Calculated properties

Within DFT (r2SCAN), La$_2$Re$_2$O$_7$ (Fd$\bar{3}$m, cubic) is found to have a magnetic moment per formula unit of 0.00 μB. Within DFT (r2SCAN), WCu$_3$ (Fm$\bar{3}$m, cubic) is found to have a net magnetic moment of 0.00 μB per formula unit. Within r2SCAN+U, apatite-type Ba$_5$V$_3$O$_{12}$Cl is found to have a net magnetic moment of 0.00 μB/formula unit. Hf$_9$Mn$_4$As (P6$_3$/mmc, hexagonal) was studied in DFT (PBE) (remark: another spin order may be lower), where its net magnetic moment equals 2.70 μB per formula unit. Within DFT (PBEsol), FeNiPt$_8$ (P2/m, monoclinic) (remark: another spin order may be lower) is found to have a magnetic moment per formula unit of 5.23 μB. Sm$_{30}$O$_{44}$(O$_2$) (Cm, monoclinic) was studied in DFT (r2SCAN) (remark: 4f moments left out), where its net magnetic moment equals 0.00 μB per formula unit. Within r2SCAN+rVV10, Cs2LuBrF4 (P4/mmm) is found to have a magnetic moment per formula unit of 0.00 μB. Within BEEF-vdW, ZrMn6AlInSn4 (P-6m2) (remark: another spin order may be lower) is found to have a total magnetic moment of 14.37 μB/formula unit. FeRh$_3$O$_6$ (R3, rhombohedral) was studied in r2SCAN+U, where its magnetic moment equals 0.00 μB per formula unit. TiCo$_2$Sn (P4/mmm, tetragonal) was studied in mBEEF (remark: other calculations of this phase find no net moment), where its total spin moment per formula unit equals 2.08 μB. Hf$_4$Ta$_4$MnFe$_7$ (P$\bar{4}$3m, cubic) was studied in DFT (PBEsol) (remark: another spin order may be lower), where its total spin moment equals 2.78 μB/formula unit. Within r2SCAN+D4, Li2TeO4 (P4122) is found to have a total spin moment of 0.00 μB/formula unit. Within v2-sregTM, Cr2Co3Sn2 (R3m) (remark: another spin order may be lower) is found to have a net magnetic moment of 5.05 μB per formula unit. Within r2SCAN+U, RbFe3P3O8F6 (C2/c) is found to have a total spin moment of 0.00 μB/formula unit. ZrTe$_2$ (P6$_3$mc, hexagonal) was studied in r2SCAN+D4, where its total magnetic moment equals 0.00 μB per formula unit. Hg6Cd2ZrTi7O24 (R3) was studied in r2SCANh, where its net magnetic moment equals 0.00 μB per formula unit. Fe$_3$Pd$_5$ (Cmmm, orthorhombic) was studied in LAK, where its net magnetic moment per f.u. equals 11.41 Bohr magnetons. Within optPBE-vdW, Cs$_2$InCrI$_3$Cl$_3$ (Fmm2, orthorhombic) (remark: another spin order may be lower) is found to have a total magnetic moment per formula unit of 3.0 μB. Tl2SnTeS2 (Pnma) was studied in r2SCAN+rVV10, where its magnetic moment equals 0.00 μB per formula unit. Na2AgI4 (P-1) was studied in DFT (r2SCAN), where its total magnetic moment per formula unit equals 0.00 μB. Within r2SCANh, NiIn$_8$As$_7$S$_{32}$ (C2, monoclinic) (remark: the magnetic order is undecided) is found to have a magnetic moment per formula unit of 1.00 μB. Within DFT (r2SCAN), Li$_7$Pd (P$\bar{6}$m2, hexagonal) is found to have a net magnetic moment of 0.00 μB per formula unit. ThMnH$_8$ (Amm2, orthorhombic) was studied in DFT (r2SCAN), where its magnetic moment per formula unit equals 0.91 μB. Within DFT (r2SCAN), TiBi (P4/nmm, tetragonal) is found to have a magnetic moment per formula unit of 0.00 μB. BaCu$_2$MnO$_6$ (R$\bar{3}$, rhombohedral) was studied in r2SCAN+U (remark: the magnetic order is undecided), where its total magnetic moment equals 1.0 μB/formula unit. Within DFT (r2SCAN), NbFeCoGa (F-43m) is found to have a net moment of 0.00 μB/formula unit. Ba$_3$CuPdO$_5$ (Imma, orthorhombic) was studied in DFT (r2SCAN), where its magnetic moment equals 0.00 μB/formula unit. Within DFT (r2SCAN), MnGe$_3$SSe$_3$ (R3m, rhombohedral) (remark: another spin order may be lower) is found to have a net magnetic moment per f.u. of 5.00 Bohr magnetons. SrZnF$_4$ (Cmc2$_1$, orthorhombic) was studied in DFT (r2SCAN), where its total spin moment equals 0.00 μB per formula unit. Mn$_3$Fe (Amm2, orthorhombic) was studied in DFT (r2SCAN), where its total magnetic moment per formula unit equals 0.00 μB. Within BEEF-vdW, C15 LaRu$_2$ is found to have a net magnetic moment of 0.00 μB/formula unit. Ca$_2$WRe$_2$O$_{12}$ (C2/c, monoclinic) was studied in DFT (r2SCAN), where its total spin moment equals 0.00 μB per formula unit.